Calculated properties

compound & symmetry & method & result \\
\hline
KCr2F6 & P4mm & r²SCAN+U & density 3.35 g/cm³; states at Fermi level 0.161 per eV per atom \\
Bi2InS4Cl & C2/m & r²SCAN+rVV10 & density 6.23 g/cm³; energy above competing phases -17 meV/atom; cohesive energy 3.39 eV/atom \\
NaB2F7 & Cmcm & DFT (PBE) & density 1.82 g/cm³; energy above competing phases -3 meV/atom; cohesive energy 5.07 eV/atom \\
Os2ZrAl & Fm-3m & DFT (PBE) & density 13.08 g/cm³; energy above competing phases 73 meV/atom; cohesive energy 7.02 eV/atom; states at Fermi level 0.86 per eV per atom \\
La3Mg2Ag3Cd & Amm2 & DFT (r2SCAN) & density 6.40 g/cm³; energy above competing phases -8 meV/atom; cohesive energy 3.07 eV/atom; states at Fermi level 1.00 per eV per atom \\
NbTe4I & C2/m & r²SCAN+D4 & density 5.30 g/cm³; energy above competing phases 35 meV/atom \\
PaPtGe & F-43m & DFT (r2SCAN) & density 12.16 g/cm³; energy above competing phases 145 meV/atom; cohesive energy 6.13 eV/atom; states at Fermi level 0.49 per eV per atom \\
MgMnS4 & P21/c & DFT (r2SCAN) & density 3.05 g/cm³; energy above competing phases 37 meV/atom; cohesive energy 3.71 eV/atom \\
Nb5Ga4 & P6_3/mcm & DFT (PBE) & density 8.16 g/cm³; energy above competing phases 8 meV/atom; cohesive energy 5.40 eV/atom; states at Fermi level 0.44 per eV per atom \\
Li2CrNbO4 & P6_3/mmc & DFT (r2SCAN) & density 5.08 g/cm³; energy above competing phases 0 meV/atom; cohesive energy 5.57 eV/atom \\
KCu2TaS4 & Ama2 & r²SCAN+rVV10 & density 4.32 g/cm³; energy above competing phases -8 meV/atom; cohesive energy 4.71 eV/atom \\
Ir2B & Fm-3m & DFT (r2SCAN) & density 17.61 g/cm³; cohesive energy 6.76 eV/atom; states at Fermi level 0.99 per eV per atom \\
Hg3SnF6 & P-1 & r²SCAN+rVV10 & density 8.08 g/cm³; cohesive energy 3.06 eV/atom \\
skutterudite Co2Ge3Te3 & R-3 & DFT (r2SCAN) & density 7.20 g/cm³; energy above competing phases -39 meV/atom; cohesive energy 3.63 eV/atom \\
(PCl3)(POBr3) & P-1 & r²SCAN+D4 & density 2.71 g/cm³; energy above competing phases 29 meV/atom \\
RhTeI & P-3m1 & vdW-DF-cx & density 7.59 g/cm³; energy above competing phases 2 meV/atom; states at Fermi level 0.27 per eV per atom \\